Calculated properties

| Compound | Space group | Functional | Maximum ρλ over the transport axes [×10⁻¹⁶ Ω m²] |
|---|---|---|---|
| Zr4AuC2P | P-6m2 | r²SCAN | 101 |
| ZrPdAl | P-62m | r²SCAN | 160 |